DFT results

PBEsol gives InGaSTe$_2$ (Cc, No. 9) (biaxially strained by -1% in the (001) plane) (remark: doubtful) a static dielectric constant κ of 14.
PBEsol gives YCuS$_2$ (P3m1, No. 156) a static dielectric constant κ of 15.
r²SCAN predicts that ZnTiSb$_2$O$_6$ (P1, No. 1) has a static dielectric constant κ of 27.
r²SCAN and r²SCAN+rVV10 gives Ba$_2$LaInS$_5$ (Cmc2$_1$, No. 36) a static dielectric constant κ of 14.
r²SCAN predicts that Ba$_4$Hf$_3$ZrO$_{12}$ (P4/mmm, No. 123) has a static dielectric constant κ of 43.
r²SCAN+D3(BJ) predicts that BaIn2O4 (Fd-3m) (at 6 GPa) has a static dielectric constant κ of 10.
r²SCAN+D4 gives CsO$_2$Cl (Cmcm, No. 63) a static dielectric constant κ of 6.
r²SCAN predicts that Sr$_2$Ca$_4$TeSe$_5$ (C2, No. 5) has a static dielectric constant κ of 12.
r²SCAN predicts that Ca2ZrF8 (I-42m) (remark: has imaginary modes) has a static dielectric constant κ of 12.
r²SCAN predicts that Ba2Mg3F10 (C2/m) has a static dielectric constant κ of 10.
PBEsol gives SrGaTlS$_4$ (P4/nbm, No. 125) a static dielectric constant κ of 15.
r²SCAN gives Ba$_2$SrWO$_6$ (C2/m, No. 12) a static dielectric constant κ of 25.
r²SCAN gives monoclinic sodium metathioantimonite (C2/c, No. 15) a static dielectric constant κ of 24.
PBEsol gives Na$_2$AcLaSe$_4$ (P2/m, No. 10) (cell parameters taken from Na$_2$AcYSe$_4$) a static dielectric constant κ of 14.
r²SCAN predicts that Ca$_2$MgMoO$_6$ (P2$_1$/c, No. 14) has a static dielectric constant κ of 22.
r²SCAN predicts that BaLa$_2$O$_4$ (Fd$\bar{3}$m, No. 227) has a static dielectric constant κ of 18.